Calculated properties

When YHf2Al4 (I4/mmm) (+1.6% biaxial strain in the (001) plane) is calculated with MACE-MPA-0 (machine-learned potential), the energy relative to the unstrained structure is 5.947 meV/atom and the mean biaxial stress (tension positive) is 2.906 GPa.
We ran r²SCAN with HSE06 band edges on O on N's site in Li3BN2 (P21/c) (site 4e at 0.49 0.2 0.13, in the growth that favours it most) and found that its formation energy (charge +1, Fermi level at VBM) is -1.55 eV, its formation energy (charge 0, Fermi level at VBM) is 1.81 eV and its formation energy (charge -1, Fermi level at VBM) is 5.49 eV.
We ran r2SCAN on the Lu₂IrIn (103) surface (#123) and found that its work function φ is 3.60 eV.
We ran r²SCAN+U on Tm2Cu2O5 (Pna21) and found that its maximum atomic-sphere spin moment excluding 4f moments is 0.67 Bohr magnetons, its average spin splitting in the highest 1 eV of occupied states is 0.009 eV, its average spin splitting within 1 eV above the conduction band minimum is 0.00 eV and its energy difference E_non-AM − E_AM between the most stable non-altermagnetic and altermagnetic orders is 0.3 meV per magnetic atom.
We ran r²SCAN+rVV10 with HSE06 band edges on Ta(111)/ML MoSSe (S side down) (remark: the sheet didn't stay whole; this method failed a lab check: a barrier's change between two contacts, against spectra) and found that its Schottky barrier to the conduction band is 0.882 eV and its Schottky barrier to the valence band is 1.06 eV.
We ran r2SCAN on Ca4Ga3Sn (Pmm2) and found that its Fermi-level DOS projected onto Ca 3d orbitals (per eV per Ca atom) is 0.37, its Fermi-level DOS projected onto Ga 4s orbitals (per eV per Ga atom) is 0.024, its Fermi-level DOS projected onto Ga 4p orbitals (per eV per Ga atom) is 0.66, its Fermi-level DOS projected onto Sn 5s orbitals (per eV per Sn atom) is 0.017 and its Fermi-level DOS projected onto Sn 5p orbitals (per eV per Sn atom) is 0.23.
When YPd₂In₇ (#139) is calculated with r2SCAN, the L* is 86, the a* value is -1, the CIELAB b* (+ yellow, − blue) is 3 and the chroma in the CIE L*a*b* colour space is 3.
We ran HSE06+SOC on positive charge carriers (holes) in GaV₃O₉ (#15) (remark: The holes are so heavy that they may hop rather than move in bands, which the calculation assumes) and found that its Seebeck coefficient at 300 K and a carrier concentration of 1e+18 cm⁻³ is 751 uV/K, its Seebeck coefficient at 300 K and a carrier concentration of 1e+19 cm⁻³ is 553 uV/K, its Seebeck coefficient at 300 K and a carrier concentration of 1e+20 cm⁻³ is 354 uV/K and its Seebeck coefficient at 300 K and a carrier concentration of 1e+21 cm⁻³ is 154 uV/K.
When scheelite-type SrMoO4 (I41/a) is calculated with LDA, the electron effective mass is 2.19 mₑ.
We ran r²SCAN+rVV10 on SeAtBr (P1) and found that its 4p orbital population per Se atom (occupied states) is 3.9, its occupied Se 4p band center relative to the valence band maximum is -3.64 eV, its 6p orbital population per At atom (occupied states) is 4.8, its occupied At 6p band center relative to the valence band maximum is -1.93 eV, its 4p orbital population per Br atom (occupied states) is 5.3 and its occupied Br 4p band center relative to the valence band maximum is -2.64 eV.
We ran HSE06 on Ga substituting for Al (next to 2 P and 2 Sb) in In2AlPSb2 (Cm) (1 in 6) (remark: doubtful: it includes the strain energy of another functional's geometry) and found that its substitutional energy is 0.30 eV.
We ran r²SCAN+rVV10 on Zr₄TiTe₈ (#12) and found that its shortest Ti–Te bond length is 2.81 Å and its shortest Zr–Te bond length is 2.87 Å.
When Cr(110) on Ta2C(0001) (anti-CdI2 structure) is calculated with r²SCAN+rVV10, the work of separation W_sep is 5.35 J m⁻², the work of adhesion W_ad (at most 2γ_metal) is 5.35 J m⁻² and the interfacial spacing d is 2.31 Å.
We ran r²SCAN+rVV10 on P4/mbm V3B2(100) on Pm-3m BaSnO3(100) and found that its shortest nearest-neighbor distance across the interface is 1.97 Å and its dipole-induced potential shift at the interface is -0.436 eV.
We ran r²SCAN+SOC on BaTi4N6 (Cmcm) and found that its r²SCAN bandgap including SOC is 0.54 eV.
We ran r2SCAN on Ag₂HgO₂ (#96) and found that its shear modulus is 14.1 GPa, its Young's modulus is 38.9 GPa, its lateral contraction ratio ν is 0.38, its mass density is 9.19 g/cm3, its bulk modulus −V(∂P/∂V) is 49.3 GPa and its universal anisotropy index (5G_V/G_R + K_V/K_R − 6) is 0.68.